{"formula": "Ta3Mo4", "sg": "R-3m", "xc": "r2SCAN meta-GGA", "unit cell volume (hexagonal axes, 21 atoms) [Å³]": 346.5}